First-principles data

full-Heusler TiMnRh2 was studied in DFT (r2SCAN), where its mean Bader basin volume V_Bader of Ti equals 9.2 Å³, its mean Bader basin volume V_Bader of Mn equals 10.8 Å³ and its mean Bader basin volume V_Bader of Rh equals 18.6 Å³.
Ba2MnSi2O7Cl in P4bm was studied in r2SCAN+U, where its mean Bader basin volume V_Bader of Ba equals 24.0 Å³, its mean Bader basin volume V_Bader of Mn equals 8.5 Å³, its mean Bader basin volume V_Bader of Si equals 2.9 Å³, its mean Bader basin volume V_Bader of O equals 15.6 Å³ and its mean Bader basin volume V_Bader of Cl equals 25.6 Å³.
Within DFT (r2SCAN), orthorhombic HoNiSi2 in Cmcm is found to have a mean Bader basin volume V_Bader of Ho of 15.3 Å³, a mean Bader basin volume V_Bader of Ni of 14.7 Å³ and a mean Bader basin volume V_Bader of Si of 16.8 Å³.
HfMn2Pt8 in C2/m was studied in DFT (r2SCAN), where its mean Bader basin volume V_Bader of Hf equals 11.2 Å³, its mean Bader basin volume V_Bader of Mn equals 10.2 Å³ and its mean Bader basin volume V_Bader of Pt equals 17.4 Å³.
hexagonal Hf2TaAlB8 in P6/mmm was studied in DFT (r2SCAN), where its mean Bader basin volume V_Bader of Hf equals 11.5 Å³, its mean Bader basin volume V_Bader of Ta equals 11.3 Å³, its mean Bader basin volume V_Bader of Al equals 4.3 Å³ and its mean Bader basin volume V_Bader of B equals 9.2 Å³.
Within r2SCAN+U, Ni5O8 in R-3m is found to have a mean Bader basin volume V_Bader of Ni of 7.5 Å³ and a mean Bader basin volume V_Bader of O of 11.9 Å³.
Cs3Ce2AcTe6 in C2/m was studied in r2SCAN+rVV10, where its mean Bader basin volume V_Bader of Cs equals 41.3 Å³, its mean Bader basin volume V_Bader of Ce equals 23.4 Å³, its mean Bader basin volume V_Bader of Ac equals 27.8 Å³ and its mean Bader basin volume V_Bader of Te equals 53.2 Å³.
Within DFT (r2SCAN), V5CrGa2 in I4/mmm is found to have a mean Bader basin volume V_Bader of V of 11.9 Å³, a mean Bader basin volume V_Bader of Cr of 13.7 Å³ and a mean Bader basin volume V_Bader of Ga of 16.8 Å³.